DFT results

1. SnRh₃ (space group Pm3̄m, No. 221): vdW-DF3-opt1 cell volume V (4 atoms) 60.33 Å³, volume per atom 15.08 Å³
2. PNO (space group Cc, No. 9): PET-OMAD-S (machine-learned potential) cell volume V 153.4 Å³, number of atoms in the cell 12
3. Mn₃Cd₂O₈ (space group C2/m, No. 12): r2SCAN cell volume V (Z = 2) 291.5 Å³, volume per atom 11.21 Å³
4. AlIn2As3 (space group P6322): MS1 cell volume V 259.6 Å³, number of atoms in the cell 12
5. GaNi₂Ge (space group P6₃/mmc, No. 194): r2SCAN cell volume V 102.7 Å³, number of atoms in the cell 8
6. HgZnCd₂Te₄ (space group Pmm2, No. 25): r2SCAN cell volume V 268.1 Å³, number of formula units Z 1, volume per atom 33.51 Å³
7. Bi₂SnIn₂ (space group C2/m, No. 12): r²SCAN+rVV10 cell volume V 582.4 Å³, number of atoms in the cell 20
8. HfMoSi2C4 (space group P3m1): PBEsol cell volume V 97.61 Å³, number of formula units Z 1
9. Re₄La₂SrO₁₂ (space group Pm, No. 6): HSE06 cell volume V (19 atoms) 244.9 Å³
10. Sn₂Ge (space group Cmcm, No. 63): r2SCAN cell volume V (Z = 24) 2223 Å³, volume per atom 30.87 Å³
11. bismuth telluroiodide (space group P3m1, No. 156): vdW-DF-cx cell volume V (Z = 1) 111.8 Å³
12. chalcopyrite magnesium silicon phosphide (space group I4̄2d, No. 122): r2SCAN cell volume V 333.8 Å³, number of atoms in the cell 16
13. Pd₂YGe₂ (space group I4/mmm, No. 139): r2SCAN cell volume V (Z = 2) 182.1 Å³
14. cubic germanium telluride (space group Fm3̄m, No. 225): SCAN cell volume V 207.3 Å³, number of atoms in the cell 8
15. β-FeSe (space group P4/nmm): r²SCAN+rVV10 cell volume V 84.00 Å³, number of atoms in the cell 4, volume per atom 21.00 Å³
16. Cu₃Ti (space group Pm3̄m, No. 221): SevenNet-0 (machine-learned potential) cell volume V (Z = 1) 50.53 Å³
17. Zn₅SSe₂Te₂ (space group I4mm, No. 107): r2SCAN cell volume V 431.6 Å³, number of formula units Z 2
18. YPtAg2 (space group I4/mmm): PBEsol cell volume V 145.8 Å³, number of atoms in the cell 8
19. Zr2Ni4ZnAl (space group P-3m1): BEEF-vdW cell volume V 119.0 Å³, number of atoms in the cell 8, volume per atom 14.87 Å³
20. Bi12WO20 (space group I23): r2SCAN cell volume V 1127 Å³, number of formula units Z 2
21. Hg₂GeSe₄ (space group P4̄2m, No. 111): r²SCAN+rVV10 cell volume V (Z = 1) 192.0 Å³
22. Mg₅CaP₄ (space group P3̄m1, No. 164): HSE06 cell volume V 204.3 Å³, number of formula units Z 1
23. InF (space group P4/nmm): r²SCAN+rVV10 cell volume V (Z = 2) 73.68 Å³
24. Sn₂ZrHf₂S₁₀ (space group Cm, No. 8): r²SCAN+rVV10 cell volume V 688.9 Å³, number of atoms in the cell 30, volume per atom 22.96 Å³